Calculated properties

Compound	Symmetry	System	Method	Mean surface energy [J/m²]	Mean tensile surface stress averaged over directions [N/m]
orthorhombic ordered CdTe0.75Se0.25	#25	(010)-oriented surface, CdSe termination above CdTe and, on the other side, CdTe termination above CdTe and CdTe	r2SCAN+rVV10	0.41	0.2
Y2Ni2Sn	Immm	(101) surface, ending in half a plane of Y over Sn and, on the other side, ending in half a plane of Y over 2 Ni	r2SCAN	1.43	1.1